First-principles data

Compound & Space group & Functional & Remark & Result \\
\hline
ZnRu$_{6}$Fe & P4/mmm, #123 & DFT (PBEsol) & - & unit-cell volume (8 atoms) 103.8 Å³ \\
V15WFe32Al16 & Im-3m & r2SCAN meta-GGA & - & volume of the unit cell 1455 Å³; number of formula units Z 2 \\
PtPdLu$_{2}$Si$_{2}$ & Pc, #7 & DFT (PBEsol) & doubtful: it relaxed to a cell whose proportions differ from the given one's by over 8% & unit-cell volume (Z = 2) 226.2 Å³; volume per atom 18.85 Å³ \\
W3NbSi8 & Cmmm & DFT (PBEsol) & - & unit-cell volume 327.7 Å³; number of formula units Z 2 \\
Ga$_{4}$CdP$_{4}$Se & R3m, #160 & r2SCAN+D3(BJ) & - & unit-cell volume (hexagonal axes, 30 atoms) 640.6 Å³ \\
BeZrB & P$\bar{6}$m2, #187 & r2SCAN meta-GGA & - & unit-cell volume 35.25 Å³; number of atoms in the cell 3; volume per atom 11.75 Å³ \\
TiSi$_{5}$N$_{8}$ & F$\bar{4}$3m, #216 & GFN1-xTB (tight binding) & - & unit cell volume 508.0 Å³; number of atoms in the cell 56 \\
Pb$_{2}$BaP$_{2}$ & P$\bar{3}$m1, #164 & DFT-LDA & - & unit cell volume 145.1 Å³; number of formula units Z 1 \\